| Formula | Symmetry | Theory | Remark | Enthalpy of formation [eV per atom] |
|---|---|---|---|---|
| AsSeY₂ | Pmmn | PET-OMAD-S (machine-learned potential) | - | -1.8 |
| Se₂TeZn₃ | Imm2 | r2SCAN+rVV10 | - | -0.7 |
| CrMn₂Pd intermetallic | Fm3̄m | r2SCAN+rVV10 | doubtful: it includes the strain energy of another functional's geometry | 0.1 |
| C₄F₄S₃ | P1̄ | HSE06+D3(BJ) | doubtful: the cell isn't fully relaxed | -0.5 |